{"compound": "tetragonal KMnTe2", "space_group": "#119", "system": "(110) face", "method": "DFT-r2SCAN", "work function [eV]": 4.5}
{"compound": "tetragonal NNa3O3", "space_group": "#108", "method": "DFT-r2SCAN", "nearest neighbours (N–O) [Å]": 1.26, "nearest neighbours (Na–O) [Å]": 2.25}
{"compound": "orthorhombic CuMoRh2", "space_group": "#47", "method": "DFT-PBEsol", "volume [Å³/atom]": 13}
{"compound": "rhombohedral SSeV", "space_group": "#166", "method": "r2SCAN+rVV10", "calculated layer band gap [eV]": 0.00}
{"compound": "rhombohedral CaS2Sc", "space_group": "#166", "system": "neutral V(Sc) defect, periodic cell with 28 atoms", "method": "DFT-HSE06", "density of states within about 0.4 eV of the Fermi level [states/eV per atom]": 0.287}
{"compound": "LaYS3", "space_group": "P21/m", "system": "(001) surface, 15.6 Å film", "method": "r2SCAN+SOC", "remark": "doubtful: it includes the strain energy of another functional's geometry", "surface energy [J/m2]": 0.7}
{"compound": "triclinic (C10H6)(C8H4N2)", "space_group": "#2", "method": "r2SCAN+rVV10 shifted to the HSE06 gap", "refractive index at long wavelengths": 1.90, "electronic permittivity": 3.60, "refractive index at 589 nm": 1.99, "birefringence at long wavelengths": 0.811, "birefringence at 589 nm": 0.949, "Abbe number": 12}
{"compound": "monoclinic BiNa2S2ScSe2", "space_group": "#10", "system": "(001) biaxial strain, ε = +1%", "method": "LAK", "remark": "doubtful", "mean electron mass [m_e]": 0.87}
{"compound": "tetragonal CuEuFeO5Ra", "space_group": "#99", "method": "r2SCAN+U", "distance to the next valence band of its spin [eV]": 0.49}
{"compound": "tetragonal Ir4MgSn6", "space_group": "#121", "method": "DFT-r2SCAN", "mean interband ε2 from 800 to 2500 nm": 13}
{"compound": "ZrTaV2Ge2", "space_group": "P4mm", "method": "DFT-r2SCAN", "resistivity times mean free path along worst axis [×10⁻¹⁶ Ω m²]": 27.8}
{"compound": "cubic Al12AuLa4", "space_group": "#229", "method": "DFT-r2SCAN", "unscreened plasma energy of free electrons [eV]": 3.54, "lowest plasmon [eV]": 13.66, "plasmonic quality −ε1/ε2 at 633 nm": 0.15, "sunlight absorbed by an opaque piece [%]": 35, "daylight through a 10 nm film [%]": 15, "mean interband ε2 from 800 to 2500 nm": 44}